DFT results

Formula  Symmetry  Functional  Result
GaLuO3  Cmcm  r²SCAN  unit cell volume (Z = 4) 210.1 Å³
BaCa3Pd6Cu2  R3m  r2SCAN+rVV10  volume of the conventional unit cell (hexagonal axes) 671.4 Å³; number of formula units Z 3
AuAgCu6In4  P3m1  GGA-PBEsol  unit cell volume (Z = 1) 187.6 Å³; volume per atom 15.63 Å³
scandium orthotantalate  Cmmm  GGA-PBEsol  cell volume (12 atoms) 141.4 Å³
Zr2Pt2GaBi  I-42d  GGA-PBEsol  volume of the unit cell (Z = 4) 502.4 Å³
RhNb3Te6  P6322  r²SCAN  unit cell volume (Z = 2) 488.2 Å³
L10 NiFe  P4/mmm  EAM (force field)  conventional cell volume (Z = 1) 20.64 Å³
PbSn3S4  R-3m  GGA-PBE  unit cell volume (hexagonal axes) 611.9 Å³; number of atoms in the cell 24; volume per atom 25.50 Å³
metallic silver  -  PET-OMat-S (machine-learned potential)  unit cell volume (4 atoms) 71.46 Å³; volume per atom 17.87 Å³
Cs2PtC2  P-3m1  r²SCAN  unit cell volume 146.1 Å³; number of formula units Z 1
Sr6S5Te  C2/m  PET-OMAD-S (machine-learned potential)  conventional cell volume (Z = 2) 675.1 Å³
Y2Pt6Al  C2/m  r²SCAN  cell volume 324.2 Å³; number of atoms in the cell 18
SrPdSe  I41md  r²SCAN  unit cell volume 284.6 Å³; number of formula units Z 4
platinum monoboride  P63/mmc  r²SCAN  cell volume 44.00 Å³; number of atoms in the cell 4; volume per atom 11.00 Å³
In4Si3GeO14  R-3m  GGA-PBE  cell volume (hexagonal axes, 66 atoms) 669.8 Å³
TaRh6In5  Cmmm  r²SCAN  volume of the conventional unit cell 393.4 Å³; number of formula units Z 2
IrPt2  P-3m1  GGA-PBEsol  volume of the unit cell 44.11 Å³; number of formula units Z 1
LiBrF6  R-3m  GGA-PBEsol  unit cell volume (hexagonal axes, Z = 3) 406.8 Å³
Ca2SF2  P-3m1  HSEsol  volume of the conventional unit cell (5 atoms) 84.22 Å³
Ba3FeTe2I4  P42/m  r2SCAN+rVV10  conventional cell volume (Z = 2) 750.4 Å³; volume per atom 37.52 Å³
stannite copper manganese tin sulfide  -  GGA-PBEsol  unit-cell volume 313.7 Å³; number of atoms in the cell 16
Cs2Sr2STe2  C2/m  LDA  conventional cell volume (14 atoms) 578.0 Å³; volume per atom 41.28 Å³
platinum  -  GGA-PBE  cell volume (4 atoms) 62.52 Å³; volume per atom 15.63 Å³
RbFeAl2F9  Cmmm  r²SCAN  volume of the unit cell 334.6 Å³; number of formula units Z 2